DFT results

At the a photovoltaic cell's simulation (drift-diffusion, with HSE06's gap and AMSET on r²SCAN's bands) level, ErGaO3 (space group P63cm) shows an optical-to-electrical conversion efficiency under 450 nm laser irradiation of 0.00 %.